DFT results

| Formula | Space group | System | Theory | Remark | Result |
|---|---|---|---|---|---|
| R-3m Bi2Se3(0001) on Pnnm InS(010), fit 2 | - | - | r2SCAN+rVV10 | - | ideal work of separation 0.242 J m-2; minimum atom–atom distance between film and substrate 3.38 Å; dipole potential step across the interface -0.160 eV |
| BaScIO6 | P312 | - | r2SCAN shifted to the HSE06 gap | - | ordinary-ray index of refraction at a wavelength of 589 nm 1.84; RI at 589 nm (along c) 1.79 |
| CoTa4As | P4/mcc | - | r²SCAN | - | ρλ figure of merit along the worst transport axis 38.1 ×10⁻¹⁶ Ω m² |
| RuWN | P2/m | - | r2SCAN+SOC | - | formation energy from the elements 0.01 eV per atom |
| Bi4SrBaO8 | Cm | - | HSE06+D3 | doubtful: this method may have relaxed the cell to another structure than the given one | calculated band-gap energy 3.89 eV |
| delafossite RhCuO2 | - | F dopant on an O site (F(O)) | r2SCAN with HSE06 band edges | further charges may be stable | ZPL (h⁺ capture at q = -1) 1.14 eV; relaxation energy E_rel (hole capture, initial charge -1) 0.01 eV; PL peak position for radiative hole capture by the -1 charge state 1.13 eV; spectral width of the emission at T = 300 K (h⁺ capture, initial q = -1) 0.05 eV |
| Pt4NbCa2Ge3 | P-4m2 | - | r²SCAN | - | avg. Bader charge (Ca) 1.44 e; avg. Bader charge (Nb) 1.29 e; avg. Bader charge (Pt) -1.16 e; avg. Bader charge (Ge) 0.16 e |
| Ti3Cu | I4/mmm | - | HSE06 | - | N(E) within ~0.2 eV of E_F 0.920 states/eV per atom; Fermi velocity averaged over the Fermi surface 2.585 10⁵ m/s |
| mullite-type Al5O9B | - | p-type conduction | HSE06 + SOC | The holes are so heavy that they may hop rather than move in bands, which the calculation assumes | 300 K Seebeck coefficient when doped to 1e+18 carriers per cubic centimeter 771 μV K⁻¹; 300 K Seebeck coefficient when doped to 1e+19 carriers per cubic centimeter 572 μV K⁻¹; 300 K Seebeck coefficient when doped to 1e+20 carriers per cubic centimeter 373 μV K⁻¹; 300 K Seebeck coefficient when doped to 1e+21 carriers per cubic centimeter 170 μV K⁻¹ |
| Al2N3H3 | Cmc21 | - | r²SCAN | - | calculated band-gap energy 4.06 eV |
| Ni2Nb(001) surface | I4/mmm | t_film = 7.8 Å | r2SCAN+rVV10 | - | N(E) within ~0.2 eV of E_F 0.966 states/eV per atom |
| Na3Ba3AsSb2 | P-62m | neutral Ba-on-Na antisite, 27-atom cell | r²SCAN | - | avg. 1NN radial relaxation around the defect (+ outward, − inward) 0.087 Å; displacement d_max of the most displaced host atom 0.141 Å |
| Cu5YO4 | P2/c | - | r2SCAN+rVV10 | - | atomic volume 13.4 Å³ per atom |
| Bi2Pd4Hf3Sb2 | I-42m | - | r²SCAN | - | strongest infrared line wavenumber 178 cm⁻¹; intensity of the strongest IR band 580 km/mol; sum of infrared (IR) band intensities 1330 km/mol; largest ω_LO among the polar modes 197 cm⁻¹ |
| Pb4AsI5(010) surface | C2/m | t_film = 8.9 Å | LAK | - | surface EA 3.67 eV |
| Cu23Y6 | Fm-3m | H in an interstitial position (H(i)) | r²SCAN | - | Δμ_tot of the cell upon incorporation of a single H atom 0.00 μ_B |
| Mg6CuIn | I4/mmm | - | r²SCAN | - | Im ε_inter at ħω = 3 eV 3.7; Im ε_inter at ħω = 5 eV 1.2 |
| NbCu2KSe4 | Ama2 | - | r2SCAN+rVV10 | - | avg. Bader charge (K) 0.86 e; avg. Bader charge (Cu) 0.34 e; avg. Bader charge (Nb) 1.58 e; avg. Bader charge (Se) -0.78 e |
| Ru2MnMg | P4/mmm | - | r2SCAN + SOC | - | Mn orbital moment for magnetization along the c axis 0.021 μ_B |
| C3H3MnNaO6 | P2_13 | - | r2SCAN+U+rVV10 | - | paramagnetic Curie temperature θ_p -1.7 K |
| NiSi3P4 | I-42m | - | HSE06 | - | ion-clamped dielectric constant 13.8; refractive index 3.71; linear birefringence 0.106; sub-bandgap reflectance 0.331; electronic dipole polarizability 26.8 Å³ per formula unit |
| zinc-blende InP | F-43m | Sn on In's site next to a vacancy of In | HSE06 | Sn_In–v_In(+1) can rearrange into a lower defect; Sn_In–v_In can rearrange into a lower defect; shallow levels aren't counted | most positive stable charge state 1 e |
| CuAgPS4 | I-4 | As dopant on a P site (As(P)), substitution level 1/5 | r²SCAN | - | substitution energy 1.07 eV |
| FeNaO6I | P312 | - | HSE06 | - | calculated band-gap energy 3.03 eV |
| Ti3C2N | I4/mmm | on the lattice of Zr3C2N | WC | - | N(E) within ~0.2 eV of E_F 0.375 states/eV per atom |
| ZnMgTe2 | I-42d | T = 300 K | r2SCAN+rVV10 | - | lattice thermal conductivity κ_L 12 W m-1 K-1; isotopically pure lattice thermal conductivity 12 W m-1 K-1; κ_L at 100 nm grain size 4.0 W m-1 K-1; lattice thermal diffusivity (D_lat) 9.3 mm²/s; volumetric heat capacity at constant volume 1.28 MJ/(m³ K); heat-capacity-weighted anharmonic linewidth-to-frequency ratio in percent 0.99 |
| Ni12CoMn3 | P4/mmm | - | r²SCAN | - | magnetization M 1.32 μB/atom |
| Ho3PON4 | I4/mcm | - | r²SCAN | - | avg. Bader charge (Ho) 2.05 e; avg. Bader charge (P) 3.54 e; avg. Bader charge (O) -1.43 e; avg. Bader charge (N) -2.06 e |
| Al7PAs2Sb4 | R3m | - | r²SCAN | - | formation energy from the elements -0.37 eV per atom |
| W2CuYO8 | P-1 | F dopant on an O site (F(O)), Wyckoff 2i, at 0.49 0.27 0.07 in direct coordinates | HSE06 | - | transition level ε(+/0) measured from the VBM 1.15 eV; donor ionization energy (+/0) 1.21 eV |
| ThAs | Fm-3m | - | r2SCAN+rVV10 | - | bare plasma frequency ω_pl 5.43 eV; v_F,rms 6.64 ×10⁵ m/s; ρλ 12.0 ×10⁻¹⁶ Ω m² |
| ZnCu2F8 | P2_1/c | - | r²SCAN | - | energy above the ground-state hull 94 meV/atom; cohesion energy 3.30 eV per atom; ρ_calc 4.35 g/cm³ |